Simulation summary

Ba2ScAuO4 (P4/mmm) | r2SCAN+D3(BJ)-ATM | volume of the unit cell (8 atoms): 140.7 Å³